Calculated properties

crystal & symmetry & system & functional & remark & DOS within ~0.2 eV of EF [states/eV per atom] \\
\hline
CuZnGa2 & Cmcm & - & LDA & - & 0.256 \\
CaCuGa6 & P4/mmm & - & r²SCAN & - & 0.191 \\
CeFeGe3 & I4mm & -2% uniaxial strain along [001] & r²SCAN & doubtful: the average over energy may be far from the value at the Fermi level itself, and can even change the other way & 0.861 \\
Hf2ZnAl3 & R-3m & - & SCAN+rVV10 & - & 0.403 \\